formula	space group	functional	result
W<sub>3</sub>TaC<sub>4</sub>	No. 187	DFT-r2SCAN	cell volume V (Z = 1) 85.28 Å³
GaAlAs2	R3m	r2SCAN+rVV10	cell volume (hexagonal axes) 542.6 Å³; number of formula units Z 6; volume per atom 22.61 Å³
Ni<sub>4</sub>Ta	No. 87	DFT-r2SCAN	cell volume V (Z = 2) 117.3 Å³
Mo<sub>2</sub>W<sub>2</sub>Ta	No. 42	DFT-PBE	conventional cell volume 327.3 Å³; number of atoms in the cell 20